First-principles data

We ran r2SCAN meta-GGA on trigonal Ba2SrPt (space group P3m1, no. 156) and found that its net moment per formula unit is 0.00 μB.

When tetragonal Lu4Co3Al16 (space group P4/mmm, no. 123) is calculated with DFT (PBE), the net moment per formula unit is 0.00 μB.

We ran r2SCAN meta-GGA on monoclinic NaCuFe2Se4 (space group Cm, no. 8) and found that its net moment per formula unit is 0.00 μB.

When FeNiB2 (space group Amm2) is calculated with DFT (PBEsol) (remark: other calculations of this phase find no net moment), the net moment per formula unit is 0.91 μB.

We ran r2SCAN meta-GGA on ZnF2 (space group Fm-3m) and found that its net moment per formula unit is 0.00 μB.

When orthorhombic Sr3MnP3 (space group Cmce, no. 64) is calculated with DFT (PBE), the net moment per formula unit is 0.00 μB.

When Cs3CuF6 (space group C2/m) is calculated with r2SCAN meta-GGA, the net moment per formula unit is 0.00 μB.

We ran r2SCAN meta-GGA on orthorhombic Ge2Sb (space group Cmcm, no. 63) and found that its net moment per formula unit is 0.00 μB.

When monoclinic CsBaGaSnTe4 (space group P21/c, no. 14) is calculated with r2SCAN+rVV10, the net moment per formula unit is 0.00 μB.

When hexagonal Na2Zn2AsP (space group P-6m2, no. 187) is calculated with HSE06 hybrid DFT, the net moment per formula unit is 0.00 μB.

We ran r2SCAN+rVV10 on monoclinic Na2CrBr4 (space group C2/m, no. 12) and found that its net moment per formula unit is 0.00 μB.

When monoclinic HoRh3O6 (space group C2/m, no. 12) is calculated with r2SCAN meta-GGA (remark: 4f moments left out), the net moment per formula unit is 0.00 μB.

We ran r2SCAN+rVV10 on triclinic La2SnO5 (space group P-1, no. 2) and found that its net moment per formula unit is 0.00 μB.

We ran r2SCAN+rVV10 on LiAlSb (space group P-3m1) and found that its net moment per formula unit is 0.00 μB.

When hexagonal MnPdAs (space group P-62m, no. 189) is calculated with RPBE (remark: other calculations of this phase find no net moment), the net moment per formula unit is 3.88 μB.

When orthorhombic MgNb2Si (space group Fmm2, no. 42) is calculated with r2SCAN meta-GGA, the net moment per formula unit is 0.00 μB.